Simulation summary

| crystal | symmetry | functional | result |
|---|---|---|---|
| niobium selenide Nb2Se | C2/m | GFN1-xTB (tight binding) | volume of the conventional unit cell 440.1 Å³; number of atoms in the cell 24 |
| Ca4As2ClI | R-3m | LDA | volume of the conventional unit cell (hexagonal axes, 24 atoms) 645.3 Å³ |
| GeSi3 | Cmcm | PBE | volume of the conventional unit cell 339.0 Å³; number of formula units Z 4; volume per atom 21.18 Å³ |
| aluminum gallium oxide Al3GaO6 | R3 | MACE-MPA-0 (machine-learned potential) | volume of the conventional unit cell (hexagonal axes) 270.9 Å³; number of formula units Z 3 |